compound, space group, system, theory, remark, result
monoclinic Na(C2H5O2N)(NO3) (glycine sodium nitrate), "Cc, monoclinic", holes, HSE06 + SOC, -, peak thermoelectric power factor per relaxation time at 300 K 8.0 ×10¹⁰ W/(m K² s); peak thermoelectric power factor per relaxation time at 600 K 11 ×10¹⁰ W/(m K² s); peak thermoelectric power factor per relaxation time at 900 K 11 ×10¹⁰ W/(m K² s)
MgHfWO6, P42nm, electrons, r2SCAN + SOC, -, peak thermoelectric power factor per relaxation time at 300 K 12 ×10¹⁰ W/(m K² s); peak thermoelectric power factor per relaxation time at 600 K 17 ×10¹⁰ W/(m K² s); peak thermoelectric power factor per relaxation time at 900 K 17 ×10¹⁰ W/(m K² s)
Mg3V2O8, Cmce, holes, HSE06 + SOC, -, peak thermoelectric power factor per relaxation time at 300 K 6.8 ×10¹⁰ W/(m K² s)
BiMg2ScO6, R3, holes, r2SCAN + SOC, -, peak thermoelectric power factor per relaxation time at 300 K 23 ×10¹⁰ W/(m K² s); peak thermoelectric power factor per relaxation time at 600 K 28 ×10¹⁰ W/(m K² s); peak thermoelectric power factor per relaxation time at 900 K 28 ×10¹⁰ W/(m K² s)
PbHfS3, Pnma, electrons, r2SCAN + SOC, -, maximum S²σ/τ at 300 K for abs(S) ≥ 100 μV/K 14 ×10¹⁰ W/(m K² s)
Rb3Co(CN)6, P21/c, holes, r2SCAN + SOC, "The holes are so heavy that they may hop rather than move in bands, which the calculation assumes", peak thermoelectric power factor per relaxation time at 300 K 1.0 ×10¹⁰ W/(m K² s); peak thermoelectric power factor per relaxation time at 600 K 1.2 ×10¹⁰ W/(m K² s); peak thermoelectric power factor per relaxation time at 900 K 1.0 ×10¹⁰ W/(m K² s)
triclinic CsS3, "P-1, triclinic", holes, HSE06 + SOC, -, peak thermoelectric power factor per relaxation time at 300 K 5.9 ×10¹⁰ W/(m K² s); peak thermoelectric power factor per relaxation time at 600 K 6.7 ×10¹⁰ W/(m K² s)
TiP2S6, Fdd2, electrons, r2SCAN + SOC, "The undoped crystal's own electrons and holes change the coefficient by 10 μV/K or more up to 10¹⁸ per cm³ at 900 K, and the second set's often at heavier doping and lower temperature too. Those values hang on the gap, and on giving electrons and holes the same relaxation time. r2SCAN usually makes a gap too narrow. HSE06 gives these bands a gap of 2.38 eV", peak thermoelectric power factor per relaxation time at 300 K 9.1 ×10¹⁰ W/(m K² s); peak thermoelectric power factor per relaxation time at 600 K 9.4 ×10¹⁰ W/(m K² s); peak thermoelectric power factor per relaxation time at 900 K 8.4 ×10¹⁰ W/(m K² s)